Cr1 N4 Ti4 (#87), biaxial ε∥ = +1.2%, (001) plane
functional: PBEsol+DMFT
Sommerfeld constant: 22.185 mJ/(mol K²)

Y3FeAg, (010) film, about 8 Å thick (on the ordered crystal's own axes), with Zn for the outermost Ag
functional: PBEsol+DMFT
Sommerfeld constant: 11.795 mJ/(mol K²)

ordered Zr0.25Ti1.75O (#156)
functional: PBEsol+DMFT
Sommerfeld constant: 2.874 mJ/(mol K²)

Sc1 Si1 Ti1, (001) thin film, roughly 7 angstroms thick, using the ordered phase's crystallographic axes, outermost scandium atoms replaced by zirconium
functional: PBEsol+DMFT
Sommerfeld constant: 6.984 mJ/(mol K²)

Nb1 Se4 Zr1 (#10)
functional: PBEsol+DMFT
Sommerfeld constant: 6.954 mJ/(mol K²)

Heusler ScCo2Sn, at a pressure of 10 GPa
functional: PBEsol+DMFT
Sommerfeld constant: 30.740 mJ/(mol K²)

Al5 Ni1 (#12)
functional: PBEsol+DMFT
Sommerfeld constant: 5.952 mJ/(mol K²)

Ta2MoAsP2 (Amm2)
functional: PBEsol+DMFT
Sommerfeld constant: 7.974 mJ/(mol K²)

Hf1 In2 Rh4 Si1 (#123)
functional: PBEsol+DMFT
Sommerfeld constant: 8.672 mJ/(mol K²)

Ti2CoCuAl4 (R-3m)
functional: PBEsol+DMFT
Sommerfeld constant: 19.368 mJ/(mol K²)

Fe2Co2Al7 (C2/m), (010) surface, 11.1 Å film
functional: PBEsol+DMFT
Sommerfeld constant: 46.03 mJ/(mol K²)

Pd1 Ru1 Si2 (#26)
functional: PBEsol+DMFT
Sommerfeld constant: 0.992 mJ/(mol K²)

C1 Cd1 Mn1 Ti2 (#123)
functional: PBEsol+DMFT
Sommerfeld constant: 13.650 mJ/(mol K²)

Nb3 Pt2 Ti3 (#155)
functional: PBEsol+DMFT
Sommerfeld constant: 12.176 mJ/(mol K²)

A15 V3As (#223)
functional: PBEsol+DMFT
Sommerfeld constant: 4.840 mJ/(mol K²)

C4 Cr5 O4 V3 (#8)
functional: PBEsol+DMFT
Sommerfeld constant: 74.94 mJ/(mol K²)

Co4 Ta1 Ti5 (#123), (110) slab, film thickness 4.2 Å
functional: PBEsol+DMFT
Sommerfeld constant: 35.72 mJ/(mol K²)

Rh1 Ti2 W1, (110) thin film, ~9 Å thick, outermost Ti replaced by Cr
functional: PBEsol+DMFT
Sommerfeld constant: 27.800 mJ/(mol K²)

C1 Ca1 N1 Ni1, (100) thin film, roughly 9 angstroms thick, using the ordered phase's crystallographic axes, outermost calcium atoms replaced by lead
functional: PBEsol+DMFT
Sommerfeld constant: 2.772 mJ/(mol K²)

Au2 Co1 Mg3 (#123)
functional: PBEsol+DMFT
Sommerfeld constant: 8.790 mJ/(mol K²)

1T-PdSe2, strained +1.5% in shear between [0001] and [1-100]
functional: PBEsol+DMFT
Sommerfeld constant: 3.111 mJ/(mol K²)

Ta2WMn (P4/mmm), (110) surface, 4.4 Å film
functional: PBEsol+DMFT
Sommerfeld constant: 24.128 mJ/(mol K²)

Cu1 Pt1 Rh2 (#65)
functional: PBEsol+DMFT
Sommerfeld constant: 17.944 mJ/(mol K²)

Ni2 S3 Se5 W2 (#156)
functional: PBEsol+DMFT
Sommerfeld constant: 9.37 mJ/(mol K²)